Hf4Fe4Cu2Rh2AlIn3 (space group Fmm2)
functional: PET-OMat-S (machine-learned potential)
remark: not the ground state
shear modulus (Hill average): 66.61 GPa
Young's modulus (Hill average): 173.2 GPa
Poisson's ratio (Hill average): 0.300
longitudinal speed of sound in a polycrystal: 4.627 km/s
transverse speed of sound in a polycrystal: 2.472 km/s
elastic Debye temperature: 328.8 K

Ag₃LaS₃ (space group R3̄)
functional: r2SCAN + spin-orbit coupling
undoped Seebeck coefficient (900 K): -712 μV/K

CuTe₂V (space group P2₁/m)
functional: r2SCAN meta-GGA
Curie temperature: 302 K
mean field temperature: 630 K
Curie Weiss temperature: 630 K
magnon bandwidth: 279 meV

K4Na2PAs (space group P-6m2)
functional: HSE06 hybrid DFT
calculated band gap: 0.82 eV